Within r²SCAN, Rh2CaO4 (Pnma, #62) is found to have a unit-cell volume of 305.5 Å³, a number of formula units Z of 4 and a volume per atom of 10.91 Å³.
Within r2SCAN+SOC, FrK3F4 (Cmmm) is found to have a unit-cell volume of 344.1 Å³ and a number of atoms in the cell of 16.
HfSe2Br2 (P-1, #2) was studied in r2SCAN+D3(BJ), where its unit-cell volume (Z = 2) equals 276.3 Å³.
Within r²SCAN, Cu4Zr3Ge2 (P-62m, #189) is found to have a unit-cell volume (Z = 1) of 142.3 Å³ and a volume per atom of 15.81 Å³.
AuKO (I4/mmm, #139) was studied in r2SCAN+rVV10, where its unit-cell volume equals 505.2 Å³, its number of formula units Z equals 8 and its volume per atom equals 21.05 Å³.
Al4SbAs3 (P-43m, #215) was studied in r2SCANh, where its unit-cell volume equals 194.4 Å³ and its number of formula units Z equals 1.
AuAg2Li3At6 (P31m, #157) was studied in r²SCAN, where its unit-cell volume (12 atoms) equals 447.4 Å³.
PtLaGe2As (I4mm, #107) was studied in r2SCAN+SOC, where its unit-cell volume equals 205.1 Å³, its number of formula units Z equals 2 and its volume per atom equals 20.51 Å³.
KRbSb2S4 (C2, #5) was studied in PBEsol, where its unit-cell volume equals 486.2 Å³ and its number of formula units Z equals 2.
Within PBE, Zr3HfO8 (P-4m2, #115) is found to have a unit-cell volume of 137.9 Å³ and a number of formula units Z of 1.
Within r²SCAN, Rh3Li (Imm2, #44) is found to have a unit-cell volume (Z = 2) of 105.8 Å³ and a volume per atom of 13.23 Å³.
PbLiSb (F-43m, #216) was studied in LDA, where its unit-cell volume equals 355.8 Å³ and its number of formula units Z equals 4.